Compound & Symmetry & Case & Method & Result \\
\hline
tetragonal TaP(101)/monoclinic LuNbO4(110) interface & - & - & r²SCAN+rVV10 & shortest distance across 2.04 Å; interface dipole 2.00 eV \\
zircon-type yttrium chromate(V) & - & (110) facet, top layer 2 O, then YCr & r2SCAN meta-GGA & work function 5.00 eV \\
Hg11Ga4As4Br16 & C2/m & - & r²SCAN+rVV10 & mean electron mass 0.26 m_e \\
Ge3P4 & P-43m & - & r2SCAN meta-GGA & bulk modulus 64 GPa \\
RbW3Cl9 & P-3 & (0001) facet, top layer Rb, then 6 Cl & r²SCAN+U & surface energy 0.09 J/m2 \\
MnCr2Se3S & Cm & at 600 K & r2SCAN meta-GGA & median speed (heat carriers along the best direction) 1.8 km/s; median lifetime (heat carriers along the best direction) 3.6 ps \\
Pb2InTaO6 & P4/mmm & - & MACE-MPA-0 (machine-learned potential) & lowest optical phonon at the zone centre (negative if imaginary) -169.4 cm⁻¹ \\
RbNaCeF6 & P-31c & - & r2SCAN meta-GGA & electrons per atom (filled shells, F 2p) 5.5; band centre from the valence band top (filled shells, F 2p) -0.81 eV \\